Calculated properties

## Co3Ni2 in R-3m
TM results
total magnetic moment: 6.36 μB per formula unit

## rutile-type chromium dioxide
PBE results
total magnetic moment: 2.00 μB per formula unit

## NiCuMn2Ca2As4 in I212121
PBEsol results
remark: another spin order may be lower
total magnetic moment: 5.87 μB per formula unit

## FeMo4B3 in I4/mcm
r2SCAN results
total magnetic moment: 0.00 μB per formula unit

## Cu4GaVO8 in I-4m2
AM05 results
remark: another spin order may be lower
total magnetic moment: 2.63 μB per formula unit

## MgCaGe in P4/nmm
r2SCAN results
total magnetic moment: 0.00 μB per formula unit

## GaAlFeMnF10 in Cm
HSE06 results
remark: another spin order may be lower
total magnetic moment: 9.00 μB per formula unit

## Sn3Zn4O10 in P-1
r2SCAN results
total magnetic moment: 0.00 μB per formula unit